With r2SCAN (on a learned potential's structures, which DFT didn't relax again where its forces were small, with any size correction from that potential's own relaxations), we obtain for Ag2GaBO4 (I-4) a diffusion barrier of interstitial copper along the most favourable path of 0.98 eV. Calculations on Sr4Ru2O9 (P321) with r2SCAN (on a learned potential's structures, which DFT didn't relax again where its forces were small, with any size correction from that potential's own relaxations) yield a diffusion barrier of interstitial copper along the most favourable path of 2.079 eV.